Simulation summary

ordered Cs<sub>0.6</sub>Na<sub>0.4</sub>I (space group Immm, orthorhombic) by r2SCAN+rVV10 => hole mass (along b) 1.9 m_e, hole mass (along a) 2.8 m_e, hole mass (along c) 5.0 m_e
h-BN (space group P63/mmc), C on B's site next to a vacancy of N by HSE06 hybrid DFT (remark: C_B–v_N can rearrange into a lower defect) => binding energy (positive if they attract) (C_B(+1) + v_N(+1) → C_B–v_N(+2)) -1.42 eV, binding energy (positive if they attract) (C_B(+1) + v_N(0) → C_B–v_N(+1)) 0.91 eV, binding energy (positive if they attract) (C_B(0) + v_N(0) → C_B–v_N(0)) 2.13 eV, binding energy (positive if they attract) (C_B(-1) + v_N(-1) → C_B–v_N(-2)) 3.98 eV
TaMoSe<sub>4</sub> (space group Pmma, orthorhombic) by DFT (PBEsol) => computed band gap 0.00 eV
indium antimonate (space group P2<sub>1</sub>/c, monoclinic), Cl on the O site, Wyckoff 4e, fractional coordinates (0.17, 0.17, 0.37), defect formation energy minimized over allowed chemical potentials by r2SCAN with HSE06 band edges (remark: further charges may be stable) => formation energy with Fermi level at valence band top (charge 0) 2.44 eV
Zn<sub>2</sub>V<sub>3</sub>O<sub>8</sub> (space group C2/m, monoclinic) by r2SCAN+U shifted to the HSE06 gap => computed onset above band gap 0.08 eV, onset of direct absorption at 10 per μm 3.12 eV, direct absorption at 589 nm 0.00 per μm, efficiency of an ideal solar cell 0.5 μm thick by direct absorption 9.0 %
ordered In<sub>0.5</sub>Al<sub>0.5</sub>Bi (space group I-42d, tetragonal) by r2SCAN+rVV10 => bulk modulus 42 GPa
ZrZnInAl (space group Pmmm), Mg substituting for In, 1 in 8 by DFT (PBEsol) (remark: doubtful) => substitution energy 0.07 eV
CaIr<sub>2</sub>O<sub>6</sub> (space group P-31m, trigonal) by r2SCAN shifted to the HSE06 gap => refractive index at 589 nm (across c) 3.03, refractive index at 589 nm (along c) 2.33
Sr<sub>2</sub>Ca<sub>2</sub>SbAsO (space group I4mm, tetragonal) by r2SCAN+rVV10 and r2SCAN => mean longitudinal polar phonon 29 meV
hexagonal potassium hexafluorogermanate (space group P6<sub>3</sub>mc, hexagonal) by r2SCAN meta-GGA => electronic permittivity 1.99, ionic permittivity 3.91, refractive index 1.41, birefringence 0.008, reflectance below the gap 0.029, electronic polarisability 7.69 Å³ per formula unit; vs experiment: K2GeF6 (P-3m1): refractive index = 1.381 (at 589 nm, least principal value)
C<sub>4</sub>H<sub>8</sub>O<sub>2</sub>S<sub>2</sub> (space group P2<sub>1</sub>/c, monoclinic) by r2SCAN+rVV10 => hole mass (along b) 3.6 m_e, hole mass (along [10−1]) 3.9 m_e, hole mass (at 22° from [101]) 7.7 m_e
Ba<sub>3</sub>Al<sub>4</sub>O<sub>9</sub> (space group P-1, triclinic), O-site vacancy, 2i Wyckoff site with reduced coordinates (0.04, 0.79, 0.37) by r2SCAN with HSE06 band edges (remark: further charges may be stable) => emission width at 300 K (hole capture at charge +1) 0.90 eV
P6/mmm LaGa2(10-12) on I-42m Cu2ZnSiTe4(001) by r2SCAN+rVV10 (remark: this method failed a lab check: work of separation) => work of separation 1.72 J/m²
Ta<sub>2</sub>Nb<sub>3</sub>Ru (space group Cmmm, orthorhombic) by r2SCAN meta-GGA => formation energy -0.17 eV per atom
CsC<sub>2</sub>AsH<sub>6</sub>Se<sub>2</sub> (space group C2/c, monoclinic) by r2SCAN meta-GGA => static dielectric constant 4.8
Sr<sub>2</sub>MgSbO<sub>6</sub> (space group Fm-3m, cubic) by r2SCAN meta-GGA => shear modulus 70.4 GPa, Young's modulus 179 GPa, Poisson ratio 0.27, density 5.43 g/cm³, hydrostatic bulk modulus 132 GPa, universal anisotropy index 0.09